DFT results

K2Mn(SeO3)2 [R-3m, #166]; r2SCAN+U; field gradient Vzz (K): -0.84 ×10²¹ V/m²; field gradient's asymmetry (K): 0.00; quadrupole coupling size (K): 1.23 MHz; highest NQR line (K): 0.615 MHz; field gradient Vzz (Mn): -1.02 ×10²¹ V/m²; field gradient's asymmetry (Mn): 0.01
MgMnV(PO4)2F2 [P1, #1]; r2SCAN+U; field gradient Vzz (Mg): -1.54 ×10²¹ V/m²; field gradient's asymmetry (Mg): 0.53; quadrupole coupling size (Mg): 7.40 MHz; highest NQR line (Mg): 2.11 MHz; field gradient Vzz (Mn): 2.78 ×10²¹ V/m²; field gradient's asymmetry (Mn): 0.96
YNiBi2 [P4/nmm, #129]; r2SCAN meta-GGA; field gradient Vzz (Y): -2.82 ×10²¹ V/m²; field gradient's asymmetry (Y): 0.00; field gradient Vzz (Ni): 0.83 ×10²¹ V/m²; field gradient's asymmetry (Ni): 0.00; quadrupole coupling size (Ni): 3.24 MHz; highest NQR line (Ni): 1.62 MHz
Mg8IrBi2 [C2/m, #12]; r2SCAN meta-GGA; field gradient Vzz (Bi): -7.79 ×10²¹ V/m²; quadrupole coupling size (Bi): 79.5 MHz; highest NQR line (Bi): 13.2 MHz
BaPtZn2Ga [Imm2]; r2SCAN meta-GGA; field gradient Vzz (Ba): 4.15 ×10²¹ V/m²; field gradient's asymmetry (Ba): 0.91; quadrupole coupling size (Ba): 23.7 MHz; highest NQR line (Ba): 13.4 MHz; field gradient Vzz (Ga): 5.04 ×10²¹ V/m²; field gradient's asymmetry (Ga): 0.10
Ti5Ru4Ag [P4/mmm]; r2SCAN meta-GGA; field gradient Vzz (Ag): 0.35 ×10²¹ V/m²; field gradient's asymmetry (Ag): 0.00
Sr3MnBr8 [C222, #21]; r2SCAN+U+rVV10; field gradient Vzz (Mn): -0.91 ×10²¹ V/m²; field gradient's asymmetry (Mn): 0.03; quadrupole coupling size (Mn): 7.29 MHz; highest NQR line (Mn): 2.19 MHz
Ba3BiSn2O9 [P-3m1, #164]; r2SCAN meta-GGA; field gradient Vzz (Bi): 0.10 ×10²¹ V/m²; field gradient's asymmetry (Bi): 0.00; quadrupole coupling size (Bi): 1.05 MHz; highest NQR line (Bi): 0.174 MHz; field gradient Vzz (Sn): -0.53 ×10²¹ V/m²; field gradient's asymmetry (Sn): 0.00